First-principles data

TiIr₂ (11-1) surface [C2/m, No. 12] | r²SCAN | E_vac − E_F 4.2 eV
SrZn₅ (10-11) surface [P6/mmm, No. 191], half a layer of Zn termination above Zn and Zn | r²SCAN | E_vac − E_F 4.1 eV
Ba2AgSi [R3m], (11-20) surface, 6.8 Å film | r2SCAN+SOC | E_vac − E_F 2.6 eV
Ti₄BN₃ (31-1) surface [C2/m, No. 12] | r²SCAN | E_vac − E_F 3.4 eV
La₃Ni₂In₃ (100) surface [C2/m, No. 12], In termination above La | r²SCAN | E_vac − E_F 3.4 eV
C14 TaCo2 [P63/mmc], (10-11) surface, ending in half a plane of Ta over 2 Co | r²SCAN | E_vac − E_F 4.5 eV
Y₂Zr₂N₃ (0001) surface [R-3m, No. 166] | r²SCAN | E_vac − E_F 3.9 eV
BaPt₃Ge₂ (10-11) surface [P6/mmm, No. 191] | r²SCAN | E_vac − E_F 3.4 eV
TiHg (211) surface [P4/mmm, No. 123] | r²SCAN | E_vac − E_F 4.0 eV
HfPdCuGa [F-43m], (110) surface, 8.8 Å film | r2SCAN+SOC | E_vac − E_F 4.3 eV
FeB-type HfB [Pnma], (001) surface | PBEsol | E_vac − E_F 3.5 eV
Zr₃AsN (001) surface [Cmcm, No. 63], Zr termination above N | r²SCAN | E_vac − E_F 3.4 eV
Zr₂Ni₂Sb (101) surface [P4/mbm, No. 127], film thickness 9.6 Å | HSEsol | E_vac − E_F 3.5 eV
Ca2Zn6Ga [P-3m1], (10-11) surface, ending in Ca over Zn | r²SCAN | E_vac − E_F 2.7 eV
Mn₁₃Si₃ (101) surface [P4mm, No. 99], Mn₆Si₂ termination above Mn₇Si | r²SCAN | E_vac − E_F 4.4 eV
Zr₃ON (10-11) surface [R-3, No. 148], Zr termination above O | r²SCAN | E_vac − E_F 2.8 eV
Ca₃Pd₂ (10-11) surface [R-3, No. 148] | PBEsol | E_vac − E_F 3.0 eV
B19′ ZrCu (011) surface, Cu termination above Zr | r²SCAN | E_vac − E_F 4.5 eV
cementite-type Pd₃P (011) surface | r²SCAN | E_vac − E_F 4.9 eV
HfTi6Sn4 [R-3m], (10-11) surface, ending in half a plane of Hf over TiSn | r²SCAN | E_vac − E_F 4.1 eV
SrIrO4 [Pbcm], (010) surface, ending in half a plane of O over Sr | r²SCAN | E_vac − E_F 4.6 eV
AuCrTe₂ (11-20) surface [R-3m, No. 166], film thickness 9.9 Å | LDA | E_vac − E_F 5.2 eV
ScTiIrNi (110) surface [F-43m, No. 216], film thickness 8.8 Å | r²SCAN | E_vac − E_F 3.9 eV
Ir2In3, (0001) film, about 11 Å thick | v2-sregTM | E_vac − E_F 4.4 eV
Sc₄PtZn₂Ga (0001) surface [R-3m, No. 166], Zn termination above Sc | r²SCAN | E_vac − E_F 4.2 eV
Pd₅Au (100) surface [C2/m, No. 12], film thickness 6.8 Å | r²SCAN | E_vac − E_F 5.3 eV
W₃N (10-14) surface [R-3c, No. 167] | r²SCAN | E_vac − E_F 4.1 eV
Sc2Ti2N3 [C2/m], (101) surface | r²SCAN | E_vac − E_F 3.0 eV
Nb₁₀O₂₃ (101) surface [C2/m, No. 12] | r²SCAN | E_vac − E_F 4.0 eV
Mg₂YAs₂ (0001) surface [P-3m1, No. 164], film thickness 13.7 Å | optB88-vdW | E_vac − E_F 2.4 eV
Co4Ni [I4/m], (121) surface, ending in Co4Ni over Co4Ni | r²SCAN | E_vac − E_F 5.0 eV
PtNi₃ (10-10) surface [R-3m, No. 166], film thickness 6.0 Å | BEEF-vdW | E_vac − E_F 5.2 eV